r²SCAN+rVV10 gives amorphous TiO2 (remark: a learned potential made the glass) a harmonic heat capacity at 500 K of 0.822 J g⁻¹ K⁻¹ and a harmonic heat capacity at 600 K of 0.853 J g⁻¹ K⁻¹.
r²SCAN+rVV10 gives Si0.58P0.16Ti0.15B0.11O2.025 glass (remark: a learned potential made the glass; the cells have voids) a harmonic heat capacity at 500 K of 0.952 J g⁻¹ K⁻¹ and a harmonic heat capacity at 600 K of 1.02 J g⁻¹ K⁻¹.